Simulation summary

## KGaSbH [P3m1, no. 156], temperature: 600, bands: hse06, carriers: electrons, doping: 19
phonons at Γ and the response to a field (r2SCAN) results
static dielectric constant used in AMSET: 11.0
effective POP energy: 26 meV

## LaHI2 [P63/mmc, no. 194], temperature: 300, carriers: holes, doping: 19
phonons at Γ and the response to a field (r2SCAN+D4) results
static dielectric constant used in AMSET: 7.4
effective POP energy: 29 meV